Computed values

Crystal	Space group	System	Functional	Remark	Computed energy band gap [eV]	measured
Ca2MgNP	P4/mmm	-	HSE06	-	0.3	-
Mn(H₂PO₂)₂	R3̄	-	r²SCAN	-	3.8	-
Hg2CrF2	P4/mbm	-	HSE06	-	0.0	-
Cs(NH₃)OH	P2₁/c	-	HSE06	-	5.9	-
W₂AuPd₃	Pmm2	+1.6% uniaxial strain along [001]	r²SCAN+D3(BJ)+SOC	-	0.0	-
Ba3CoN3	P63/m	-	HSE06	-	0.3	-
zinc orthotellurate	R3	-	HSE06	-	3.2	-
K₃PdPu₂O₉	P3̄m1	-	HSE06	-	0.0	-
AgAuGa₂Se₄	P2/m	-	PBEsol+D3	-	1.5	-
Ba₂Am(BO₃)₂	C2/m	-	r²SCAN	-	0.0	-
BaCuSF	P4/nmm	-	LDA	-	1.5	band gap 3.2 eV (298 K, bulk sample, undoped)
α-cadmium diphosphide	-	-	HSE06	-	2.1	CdP2 (phase not stated): band gap 2.02 eV
Li₂CdZnAs₂	R3m	on the lattice of Li2CdZnP2	HSE06	-	1.5	-
Cu₂MgSiSeS₃	Cm	-	HSE06	-	2.7	-
K₂Hg₂SbAs	P3m1	-	HSE06	-	0.0	-
NaSr2AcF8	Pmmm	-	HSE06	-	7.9	-
CdZn2Se2S	Cc	-	HSE06	-	2.2	-
Rb₇Au₃O₂	I4/mmm	-	HSE06	-	1.2	-
YMgNi₂Si₂	P3̄m1	-	PBEsol	-	0.0	-
NiTeO2	P1	-	HSE06	-	2.5	-
KTaO3	Pm-3m	-	vdW-DF-cx	-	2.1	band gap 3.4 eV
Ga₁₇O₁₆(AsPO₆)(AsO₄)₅	P1	-	r²SCANh	-	2.5	-
NiAsF	P2/m	-	HSE06	-	0.0	-
C2H18F6N8O2Si	P-1	-	HSE06	-	6.8	-
CsNdO₂	P6₃/mmc	-	HSE06	4f levels left out	4.3	-
Sc₆C₂I₁₁	P1̄	-	r²SCAN+rVV10	-	0.7	-
CaGa₂Si₂As₂	R3̄m	-	HSE06	-	0.7	-
B₃Al₂As₄Sb	R3m	-	r²SCAN	-	0.5	-
BaCu₂HfS₄	I222	-	HSE06	-	2.4	-
(101̄0)-oriented Fe₆SiGe₂ surface	P6̄2m	22.3 Å film	HSE06	-	0.0	-
HfGe2O6	P42/mnm	-	G0W0 with spin-orbit coupling	-	4.9	-
Sn₄S₂Se₅Te	P3m1	-	HSE06+D3(BJ)	-	0.0	-